Calculated properties

With r²SCAN, we obtain for MgB4 (Pnma) a distance between nearest boron atoms of 1.68 Å and a dNN(Mg–B) of 2.36 Å. With r²SCAN, we obtain for Bi2 Ca1 O6 Rh1 (P21/c) a dNN(Rh–O) of 1.99 Å, a dNN(Bi–O) of 2.30 Å and a dNN(Ca–O) of 2.31 Å. Calculations on Ba1 Si1 (Cmcm) with r²SCAN yield a distance between nearest silicon atoms of 2.49 Å and a dNN(Ba–Si) of 3.42 Å. Calculations on Cr1 La1 Mn1 O6 (P-31c) with r2SCAN+U yield a dNN(Cr–O) of 1.86 Å, a dNN(Mn–O) of 1.88 Å and a dNN(La–O) of 2.44 Å. Calculations on B3 Nb1 Ta1 (Cmcm) with r²SCAN yield a distance between nearest boron atoms of 1.80 Å, a dNN(Ta–B) of 2.36 Å and a dNN(Nb–B) of 2.44 Å. Calculations on Ba1 Co1 O7 Y1 Zn3 (Cmc21) with r2SCAN+U yield a dNN(Co–O) of 1.84 Å, a dNN(Zn–O) of 1.92 Å, a dNN(Y–O) of 2.22 Å and a dNN(Ba–O) of 2.86 Å. With r²SCAN, we obtain for F1 Li1 O4 Si1 Sr2 (P21/m) a dNN(Si–O) of 1.61 Å, a dNN(Li–O) of 2.00 Å, a dNN(Li–F) of 2.01 Å and a dNN(Sr–O) of 2.36 Å. Calculations on Nb5 Ta2 Ti5 (C2/m) with r²SCAN yield a distance between nearest niobium atoms of 2.78 Å, a dNN(Ta–Nb) of 2.78 Å, a dNN(Ti–Nb) of 2.80 Å and a distance between nearest titanium atoms of 2.83 Å. Calculations on Cs1 Ge1 (I41/acd) with r²SCAN yield a distance between nearest germanium atoms of 2.57 Å and a dNN(Cs–Ge) of 3.80 Å. Calculations on Mn3 P6 Pd20 (Fm-3m) with r²SCAN yield a dNN(Pd–P) of 2.34 Å and a dNN(Mn–Pd) of 2.74 Å. With r²SCAN, we obtain for Gd1 Li1 O8 W2 (P-1) a dNN(W–O) of 1.75 Å, a dNN(Li–O) of 1.91 Å and a dNN(Gd–O) of 2.35 Å. Calculations on As2 Te1 Zr1 (Pm) with r2SCAN+rVV10 yield a distance between nearest arsenic atoms of 2.48 Å, a dNN(Zr–As) of 2.76 Å and a dNN(Zr–Te) of 2.96 Å. With r2SCAN+rVV10, we obtain for Ag1 Fr2 P1 S4 (P-1) a dNN(P–S) of 2.03 Å, a dNN(Ag–S) of 2.46 Å and a dNN(Fr–S) of 3.46 Å. Calculations on MgCoFe4O8 (R3m) with r2SCAN+U yield a dNN(Fe–O) of 1.91 Å, a dNN(Co–O) of 1.95 Å and a dNN(Mg–O) of 2.05 Å. With r2SCAN+U+rVV10, we obtain for Mn2VCl6 (C2/m) a dNN(V–Cl) of 2.50 Å and a dNN(Mn–Cl) of 2.53 Å. Calculations on C17H13CuIN3S (P-1) with r2SCAN+rVV10 yield a dNN(N–H) of 1.03 Å, a dNN(H–C) of 1.08 Å, a dNN(N–C) of 1.33 Å, a distance between nearest carbon atoms of 1.36 Å, a dNN(C–S) of 1.71 Å and a dNN(N–Cu) of 2.05 Å.